DFT results

Crystal  Symmetry  Method  Mean atomic volume [Å^3/atom]
WNbCSi  P3m1  WC  13.1
Co₂AlSi₂  P3̄m1  r2SCAN+rVV10  12.0